## fergusonite TmNbO4
r2SCAN results
electronic permittivity: 4.52
ionic permittivity: 15.0
refractive index: 2.13
birefringence: 0.116
reflectance below the gap: 0.130
electronic polarisability: 9.17 Å³ per formula unit

## MgVO3 (space group Cmcm, #63), -2% (010) biaxial strain
r2SCAN results
lattice constant a: 5.142 Å
lattice constant b: 10.28 Å
lattice constant c: 5.121 Å
density: 3.023 g/cm³
mean distance to the nearest neighbour: 1.821 Å
shortest distance from O to its first shell of neighbours: 1.662 Å

## SrZnSi2 (space group Pnma)
r2SCAN results
mean Bader basin volume (Sr): 18.4 Å³
mean Bader basin volume (Zn): 16.9 Å³
mean Bader basin volume (Si): 23.4 Å³

## SrAg6O4 (space group Pnna, #52)
r2SCAN results
rms displacement at 298 K (Ag, a): 0.142 Å
rms displacement at 298 K (Ag, b): 0.138 Å
rms displacement at 298 K (Ag, c): 0.135 Å
rms displacement at 298 K (Sr, a): 0.104 Å
rms displacement at 298 K (Sr, b): 0.101 Å
rms displacement at 298 K (Sr, c): 0.112 Å